According to PET-MAD-S 1.6+D3(BJ) (machine-learned potential), Y5AlN6 (P-6m2, No. 187) has a conventional cell volume (12 atoms) of 192.0 Å³.